DFT results

When AlK₃Te₃ (P2₁/c) is calculated with DFT-HSE06, the total magnetic moment is 0.00 μB/formula unit. We ran r²SCAN+rVV10 on aluminum oxide chloride (Pmmn) and found that its total magnetic moment is 0.00 μB/formula unit. We ran DFT-PBEsol on Y2RuFe3 (P63/mmc) and found that its total magnetic moment is 4.65 μB/formula unit. We ran DFT-r2SCAN on HfZrAl19B42 (Pm) and found that its total magnetic moment is 0.00 μB/formula unit. When CsPdRb (F-43m) is calculated with DFT-r2SCAN, the total magnetic moment is 0.00 μB/formula unit. We ran r²SCAN+rVV10 on Ag2Hg2GeO5 (P21) and found that its total magnetic moment is 0.00 μB/formula unit. We ran DFT (LDA) on Br₃Cl₃K₂Mo (R3m) (remark: another spin order may be lower) and found that its total magnetic moment is 2.00 μB/formula unit. We ran DFT-r2SCAN on thallic sulfide (Cmc2₁) and found that its total magnetic moment is 0.00 μB/formula unit.